{"formula": "cubic HfRuBe₂", "sg": "Fm3̄m, No. 225", "xc": "the learned potential PET-MAD, at its own relaxed structure and not DFT's", "equilibrium volume V_0 from a machine-learned potential [Å³ per atom]": 12.49, "energy of formation ΔE_f from a machine-learned interatomic potential [eV per atom]": -0.248, "energy above competing phases from a machine-learned potential [meV atom⁻¹]": 282}